Computed values

With r²SCAN+U, we obtain for infinite-layer BaCuO$_2$ a largest local moment of 0.52 μ_B, a μ_0M_s of 0.00 T and an energy advantage of parallel spin alignment over the best alternative arrangement of -105 meV per magnetic atom.